First-principles data

Task: estimate the GAM result for WRuNi2 [Cmmm].
Answer: unit-cell volume 101.6 Å³ and number of atoms in the cell 8